compound; space group; method; remark; result
BaSrMgReO6; F-43m, #216; PBEsol; another spin order may be lower; total spin moment 0.69 μB/formula unit
yttrium carbodiimide; C2/m, #12; r2SCAN; -; total magnetic moment 0.00 μB per formula unit
Zr2CuP; P2_1/m, #11; PBEsol; -; net moment m per formula unit 0.00 μB
beta-sodium ferrite; -; LAK; in its own antiferromagnetic order; net magnetic moment 0.00 μB per formula unit
Li3Be2GeSi; R3m; r2SCAN; -; magnetic moment per formula unit 0.00 μB
Sc2Ir3Ge; P63/mmc; r2SCAN; -; magnetic moment 0.00 μB/formula unit
LaCd2; P6/mmm, #191; PBEsol; -; magnetic moment 0.00 μB/formula unit
Na4VO4Cl; I-4, #82; PBE; -; total magnetic moment per formula unit 0.00 μB
MnRhGa; P6_3/mmc, #194; r2SCAN; -; magnetic moment per formula unit 3.9 μB
NiAg; I41/amd; PBEsol; -; total magnetic moment 0.25 μB per formula unit
La2Zr4Ti2N9; C2/m, #12; PBEsol; -; total spin moment per formula unit 0.00 μB
Tl2CaTa2O7; C2/m; r2SCAN+rVV10; -; magnetic moment 0.00 μB per formula unit
TlCuFe2Se2S2; I-4m2, #119; r2SCAN; -; total magnetic moment 0.00 μB per formula unit
MnGaF6; R-3, #148; r2SCAN; another spin order may be lower; magnetic moment per formula unit 4.0 μB
Cu3AlP2; I-42d, #122; r2SCAN+rVV10; -; total spin moment 0.00 μB/formula unit
(NH4)2CsCr(O2)4; I-42m, #121; r2SCAN; the magnetic order is undecided; total spin moment per formula unit 1.0 μB
Mn2BN; P-6m2, #187; r2SCAN; -; magnetic moment per formula unit 0.00 μB
Na5AuBi2; C2/m, #12; r2SCAN; -; total magnetic moment per formula unit 0.00 μB
EuGa2O(BO3)2; C2, #5; r2SCAN; the magnetic order is undecided; net magnetic moment 7.00 μB per formula unit
Fe2AlB2 MAB phase; -; PBEsol+SOC; -; net magnetic moment 2.35 μB/formula unit
LiFeTi2O6; R3; PBEsol+SOC; not the ground state; net magnetic moment 5.00 μB/formula unit
HgNiCl5; C2/c, #15; r2SCAN+U+rVV10; -; magnetic moment per formula unit 0.00 μB
Cd2Zn5FeSnS9; Cm, #8; r2SCAN; -; net moment m per formula unit 0.00 μB
Na4HfSe4; P42/nmc; r2SCAN+rVV10; -; total spin moment per formula unit 0.00 μB